## Ru6RhAl7 (P4/mmm), Mn at the Ru position (MnRu) (site 3 of 3), 16.7% Mn substitution
r²SCAN results
electronic density of states near the Fermi level (within about 0.4 eV): 0.597 states/eV per atom
spin polarisation in the vicinity of the Fermi level: -7.84 %
net magnetic moment of the simulation cell (spin only): 2.998 μB
largest local spin magnetic moment μ_spin: 3.180 μB

## MnRh2Ga (P4/mmm), Li at the Ga position (LiGa), 1 of 8 replaced
GGA-PBEsol results
electronic density of states near the Fermi level (within about 0.4 eV): 0.531 states/eV per atom
spin polarisation in the vicinity of the Fermi level: 55.91 %
net magnetic moment of the simulation cell (spin only): 30.83 μB
largest local spin magnetic moment μ_spin: 3.383 μB

## Ti3WGeSi7 (P2)
GGA-PBEsol results
electronic density of states near the Fermi level (within about 0.4 eV): 0.311 states/eV per atom

## MgHf2Zr (P4mm), Ca at the Mg position (CaMg), 1 of 9 replaced
HSE12 results
electronic density of states near the Fermi level (within about 0.4 eV): 0.679 states/eV per atom

## SnSi6C (P3m1), neutral C antisite on the Si site (CSi) (site 2 of 6), cell size N_atoms = 32
GGA-PBEsol results
remark: doubtful: the k-mesh, or the interpolation on it, may be too coarse
electronic density of states near the Fermi level (within about 0.4 eV): 0.205 states/eV per atom

## Pd4Zn2SnGe (P4/mmm)
GGA-PBEsol results
electronic density of states near the Fermi level (within about 0.4 eV): 0.379 states/eV per atom

## Ta4GaAlC2 (Amm2)
r²SCAN results
electronic density of states near the Fermi level (within about 0.4 eV): 0.319 states/eV per atom

## Hf3TaS2Te5Se (Pm), +3% equibiaxial strain in (010)
HSE06+D3(BJ) results
electronic density of states near the Fermi level (within about 0.4 eV): 0.297 states/eV per atom
strain-induced change in total energy: 12.02 meV atom⁻¹
direction-averaged in-plane stress σip (positive for tension): 2.354 GPa

## Ge6SiC (P1), neutral Ge vacancy (VGe) (site 6 of 6), cell size N_atoms = 32
AM05 results
electronic density of states near the Fermi level (within about 0.4 eV): 0.231 states/eV per atom

## Sc2AgAl2 (P4/mbm), Cd substituting for Ag, 1 in 6
r²SCAN+SOC results
electronic density of states near the Fermi level (within about 0.4 eV): 0.629 states/eV per atom

## In4N3Sb (Pmm2)
r²SCAN results
electronic density of states near the Fermi level (within about 0.4 eV): 0.163 states/eV per atom

## Sc6CrIr5 (Immm), at 6 GPa
MVS results
electronic density of states near the Fermi level (within about 0.4 eV): 0.224 states/eV per atom
spin polarisation in the vicinity of the Fermi level: 19.69 %
largest local spin magnetic moment μ_spin: 3.608 μB

## Hf5In3 (Cmmm), neutral Hf vacancy (VHf) (site 2 of 3), cell size N_atoms = 32
r²SCAN results
electronic density of states near the Fermi level (within about 0.4 eV): 0.798 states/eV per atom

## Nb4ZnAlC2 (P-6m2), O at the C position (OC), 1 of 8 replaced
r²SCAN results
electronic density of states near the Fermi level (within about 0.4 eV): 0.461 states/eV per atom

## Mn2Ga2S5 (P63/mmc)
rev-vdW-DF2 results
remark: not the ground state
electronic density of states near the Fermi level (within about 0.4 eV): 0.391 states/eV per atom
spin polarisation in the vicinity of the Fermi level: 14.93 %
largest local spin magnetic moment μ_spin: 3.760 μB

## Ti6RhCu (Fmmm), Ag at the Cu position (AgCu), 1 of 4 replaced
GGA-PBEsol results
electronic density of states near the Fermi level (within about 0.4 eV): 1.043 states/eV per atom

## In5SbTe9 (P31m)
rev-vdW-DF2 results
electronic density of states near the Fermi level (within about 0.4 eV): 0.428 states/eV per atom

## Zr3S2Te2Se2 (P1), 67% unlike-species pairs, P1 ordering
rev-vdW-DF2 results
electronic density of states near the Fermi level (within about 0.4 eV): 0.182 states/eV per atom

## Ti8AgPdZn2 (I4/mmm), uniaxial strain ∥ [001]: -0.5%
r²SCAN results
electronic density of states near the Fermi level (within about 0.4 eV): 0.663 states/eV per atom
strain-induced change in total energy: 0.087 meV atom⁻¹
applied uniaxial stress (σ > 0 for tension): -0.288 GPa

## Pt2PdAl (P4/mbm), Co at the Pt position (CoPt), 1 of 16 replaced
r²SCAN results
electronic density of states near the Fermi level (within about 0.4 eV): 0.495 states/eV per atom
spin polarisation in the vicinity of the Fermi level: -8.14 %
net magnetic moment of the simulation cell (spin only): 3.068 μB
largest local spin magnetic moment μ_spin: 2.056 μB

## TiCoPtAl (Pmma)
v2-sregTM results
remark: doubtful: the average over energy may be far from the value at the Fermi level itself, and can even change the other way
electronic density of states near the Fermi level (within about 0.4 eV): 0.743 states/eV per atom

## TaNb2Au6In3 (Cmmm)
HSE results
electronic density of states near the Fermi level (within about 0.4 eV): 0.347 states/eV per atom

## MgPt2Co (C2/m)
r²SCAN+rVV10 results
electronic density of states near the Fermi level (within about 0.4 eV): 0.567 states/eV per atom
spin polarisation in the vicinity of the Fermi level: -45.76 %
largest local spin magnetic moment μ_spin: 2.122 μB

## Al3N2As (I-4m2), Se at the As position (SeAs), -0.75% biaxial strain in the (001) plane (indexed on the ordered cell), 20% Se doping
LDA results
electronic density of states near the Fermi level (within about 0.4 eV): 0.115 states/eV per atom

## TiNbC (P-3m1), 25% unlike-species pairs, P-3m1 ordering
r²SCAN+rVV10 results
electronic density of states near the Fermi level (within about 0.4 eV): 0.702 states/eV per atom

## MgTi2O4 (Fd-3m)
HSE results
electronic density of states near the Fermi level (within about 0.4 eV): 0.339 states/eV per atom

## Sc4InC2S (P-6m2), neutral S antisite on the In site (SIn), cell size N_atoms = 32
HSE results
electronic density of states near the Fermi level (within about 0.4 eV): 0.181 states/eV per atom

## ZrScRh10 (C2/m), uniaxial strain ∥ [100]: -0.75%
HISS results
electronic density of states near the Fermi level (within about 0.4 eV): 0.651 states/eV per atom
strain-induced change in total energy: 0.511 meV atom⁻¹
applied uniaxial stress (σ > 0 for tension): -1.676 GPa

## Ag9Ga2Sn (P4/mmm), Pd at the Ag position (PdAg) (site 2 of 4), 1 of 18 replaced
LAK results
remark: doubtful
electronic density of states near the Fermi level (within about 0.4 eV): 0.325 states/eV per atom

## In5Se8 (I-4m2), neutral Se vacancy (VSe) (3-fold site), cell size N_atoms = 26
r²SCAN+SOC results
remark: doubtful: the average over energy may be far from the value at the Fermi level itself, and can even change the other way
electronic density of states near the Fermi level (within about 0.4 eV): 0.111 states/eV per atom

## SrCaAu2Ag2 (C2/m)
r²SCAN+D4 results
electronic density of states near the Fermi level (within about 0.4 eV): 0.329 states/eV per atom

## Ni6AgBi (P4/mmm)
HSE results
electronic density of states near the Fermi level (within about 0.4 eV): 0.365 states/eV per atom
spin polarisation in the vicinity of the Fermi level: -36.28 %
largest local spin magnetic moment μ_spin: 0.698 μB